orthorhombic zirconium nickel oxide (Zr3NiO) (Cmcm, #63), (021)-oriented surface, terminated by a half layer of Zr, with O beneath | DFT (r2SCAN) | work function Φ: 3.65 eV
orthorhombic magnesium zinc selenide (MgZnSe2) (Pmn2_1, #31), substitutional Al impurity at the Mg site (Al(Mg)), under the most favorable growth conditions for the defect | r²SCAN+rVV10 with HSE06 band edges | E_form at the VBM (q = +1): -1.84 eV | E_form at the VBM (q = 0): 1.10 eV | E_form at the VBM (q = -1): 4.64 eV
cubic Laves phase HfV2 | HSE06+D3 | θ_Debye: 351 K; vs observed: Debye temperature = 187 K (Laves phase, calorimetric)
triclinic silver copper gold fluoride (Ag2CuAuF6) (P-1, #2) | DFT (r2SCAN) | atomic volume: 13.6 Å³/atom
cubic Hf-Zr-Fe-Cu compound HfZrFeCu (F-43m, #216) | DFT (r2SCAN) | Drude plasma energy ħΩ_p: 4.20 eV | Fermi velocity v_F (rms): 3.99 ×10⁵ m/s | product of electrical resistivity ρ and carrier mean free path λ: 12.0 ×10⁻¹⁶ Ω m² | transport spin polarization: 35 %
rhombohedral aluminum rhodium fluoride (AlRhF6) (R-3, #148) | DFT (r2SCAN) | average QTAIM atomic volume of Al: 3.0 Å³ | average QTAIM atomic volume of Rh: 11.7 Å³ | average QTAIM atomic volume of F: 12.3 Å³
monoclinic gold indium sulfide (AuInS) (P2_1/c, #14), holes | r²SCAN with spin–orbit coupling (remark: The undoped crystal's own electrons and holes change the coefficient by 10 μV/K or more up to 10¹⁸ per cm³ at 900 K, and the second set's often at heavier doping and lower temperature too. Those values hang on the gap, and on giving electrons and holes the same relaxation time. r2SCAN usually makes a gap too narrow. HSE06 gives these bands a gap of 1.37 eV) | absolute Seebeck coefficient S(T = 600 K) at doping level N = 1e+18 cm⁻³: 635 μV K⁻¹ | absolute Seebeck coefficient S(T = 600 K) at doping level N = 1e+19 cm⁻³: 438 μV K⁻¹ | absolute Seebeck coefficient S(T = 600 K) at doping level N = 1e+20 cm⁻³: 252 μV K⁻¹ | absolute Seebeck coefficient S(T = 600 K) at doping level N = 1e+21 cm⁻³: 101 μV K⁻¹
monoclinic silicon disulfide (SiS2) (P2_1/c, #14), electrons | r²SCAN with spin–orbit coupling | absolute Seebeck coefficient S(T = 900 K) at doping level N = 1e+18 cm⁻³: -670 μV K⁻¹ | absolute Seebeck coefficient S(T = 900 K) at doping level N = 1e+19 cm⁻³: -473 μV K⁻¹ | absolute Seebeck coefficient S(T = 900 K) at doping level N = 1e+20 cm⁻³: -289 μV K⁻¹ | absolute Seebeck coefficient S(T = 900 K) at doping level N = 1e+21 cm⁻³: -144 μV K⁻¹
orthorhombic yttrium vanadium cobalt antimonide (YVCo2Sb2) (Pmn2_1, #31) | DFT (r2SCAN) | CBM effective mass: 2.30 m_0
cubic zinc sulphide | hybrid DFT (HSE06) | calculated lowest direct bandgap: 3.28 eV | density ρ: 4.05 g cm⁻³ | formation energy with respect to competing phases: -604 meV atom⁻¹; vs observed: band gap = 3.6 eV (sphalerite, at Γ), density = 4.1 g/cm³ (β (cubic), theoretical density)
monoclinic sodium gadolinium osmium oxide (NaGd2OsO6) (P2_1/c, #14) | hybrid DFT (HSE06) | calculated lowest direct bandgap: 2.71 eV
Sr2PdO3(001) [Immm] on a molybdenum ditelluride (0001) [P6_3/mmc] substrate | r²SCAN+rVV10 | interface separation energy: 0.42 J/m² | closest atomic contact across the interface: 3.32 Å | dipole potential step across the interface: -1.00 eV